crystal & space group & system & theory & v$_{t}$ (polycrystal) [km/s] & elastic-constant Debye temperature T$_{D}$ [K] \\
\hline
Ga$_{2}$AlP$_{2}$As & I$\bar{4}$m2 & - & DFT (PBEsol) & 3.443 & 412.2 \\
BeSO4 & I-4 & +2.4% biaxial strain in the (001) plane & DFT (PBEsol) & 3.655 & 516.0 \\